DFT results

The S–Sb complex (S(Ge)–Sb(Ge)) in diamond-cubic germanium was studied in HSE06, where its E_bind for (S(Ge)–Sb(Ge))¹⁺ from S(Ge)⁰ + Sb(Ge)¹⁺ (energy released on pairing) equals 0.92 eV. Fe on Ga's site in wurtzite GaSb (space group P63mc) (in the growth that favours it most) was studied in r2SCAN+rVV10 with HSE06 band edges, where its defect formation energy at the valence band maximum (q = +1) equals 1.96 eV, its defect formation energy at the valence band maximum (q = 0) equals 1.33 eV, its defect formation energy at the valence band maximum (q = -1) equals 1.48 eV and its defect formation energy at the valence band maximum (q = -2) equals 2.28 eV. The (1 0 0) surface of ordered Na0.8Li0.2I (space group Immm, orthorhombic) (8.9 Å film) was studied in HSE06, where its surface energy γ equals 0.2 J/m2. Ge incorporated on the Al site (Ge(Al)) in Al2MgO4 glass (mean over sites) was studied in HSE06 (remark: this method failed its lab check; a learned potential made the glass), where its effective electron–electron correlation energy U (charge state 0) equals -0.96 eV. Within HSE06, CsThSe2 (space group P63/mmc) is found to have a calculated VBM–CBM gap of 0.0 eV. Interstitial H in Ba13Sn8Si6As22 (space group I-42m) was studied in HSE06, where its ε(1+/1-) − E_v equals 0.80 eV and its E_c − ε(1+/1-) equals 0.38 eV. CsGeBr3 (caesium germanium bromide) (space group Pnma, orthorhombic) was studied in r2SCAN, where its heat of formation equals -1.3 eV/atom. a monoclinic Al2O3(100)/cubic Ba2MgWO6(100) stack was studied in r2SCAN+rVV10 with HSE06 band edges, where its VBM of Al2O3 relative to Ba2MgWO6 equals 0.401 eV and its CBM of Al2O3 relative to Ba2MgWO6 equals 2.75 eV. Within r2SCAN, CaEuRh2Sn4 (space group Amm2) is found to have a n(Sn 5s) per atom summed over filled states of 1.4, a barycentre of the filled part of the Sn 5s band referenced to the Fermi energy of -7.67 eV, a n(Sn 5p) per atom summed over filled states of 2.7 and a barycentre of the filled part of the Sn 5p band referenced to the Fermi energy of -3.01 eV. Within r2SCAN, the La-Co-Ag compound La4CoAg3 (space group P4/mmm, tetragonal) is found to have a mean Bader atomic volume of lanthanum of 24.5 Å³, a mean Bader atomic volume of cobalt of 24.7 Å³ and a mean Bader atomic volume of silver of 29.7 Å³. Within r2SCAN+U, TiCsP2O7 (space group P2_1/c, monoclinic) is found to have a dE_g/dP of -7.5 meV/GPa, a calculated volume deformation potential of the band gap a_V of 0.44 eV, a calculated volume deformation potential of the minimum direct band gap of 0.61 eV, a d ln M/d ln V of 0.05 and a bulk modulus (K) of 57.7 GPa. the Fe-Zn-Al compound Fe5Zn2Al (space group I4/mmm, tetragonal) was studied in r2SCAN, where its imaginary part of the dielectric constant due to interband transitions at 3 eV equals 11 and its imaginary part of the dielectric constant due to interband transitions at 5 eV equals 6.8. magnesium indium selenide (Mg3In2Se6) (space group R3, rhombohedral) was studied in r2SCAN+rVV10 and r2SCAN, where its mean polar LO phonon energy equals 28 meV. Within r2SCAN+rVV10, C22H22Cl2S2 (space group P-1) is found to have a n(C 2p) per atom summed over filled states of 3.1, a n(H 1s) per atom summed over filled states of 0.7, an occupied H 1s band centre relative to the VBM of -5.55 eV, a n(S 3p) per atom summed over filled states of 3.9, an occupied S 3p band centre relative to the VBM of -4.14 eV and a n(Cl 3p) per atom summed over filled states of 5.1. Within r2SCAN, KOH (potassium hydroxide) (space group P2_1/c, monoclinic) is found to have a calculated VBM–CBM gap of 4.6 eV. Within r2SCAN+rVV10, C15H15BF4N2 (space group P2_1, monoclinic) is found to have an electric field gradient V_zz at B of -0.059 ×10²¹ V/m², a quadrupole asymmetry parameter for boron of 0.54, an absolute value of eQV_zz/h at the boron nucleus of 0.058 MHz and a highest nuclear quadrupole resonance frequency of boron of 0.031 MHz.